Task: estimate the DFT-r2SCAN result for ZrSn2O6 in P42/mnm, no. 136.
Answer: mean linear thermal expansion at 300 K in the full quasi-harmonic approximation by r2SCAN 3.1 10⁻⁶/K, share of the positive part of the expansion at 300 K that modes with a negative Grüneisen parameter cancel, by r2SCAN 22 % and ratio of the lattice thermal conductivity to the linear expansion at 300 K in r2SCAN 8.21 MW/m

Q: What does DFT-r2SCAN give for tribarium diarsenate in R-3m, no. 166?
A: The mean linear thermal expansion at 300 K in the full quasi-harmonic approximation by r2SCAN is 17.2 10⁻⁶/K and the share of the positive part of the expansion at 300 K that modes with a negative Grüneisen parameter cancel, by r2SCAN is 0.00 %.

Task: estimate the DFT-r2SCAN result for V8O in P42/mnm, no. 136.
Answer: mean linear thermal expansion at 300 K in the full quasi-harmonic approximation by r2SCAN 7.1 10⁻⁶/K and share of the positive part of the expansion at 300 K that modes with a negative Grüneisen parameter cancel, by r2SCAN 0.00 %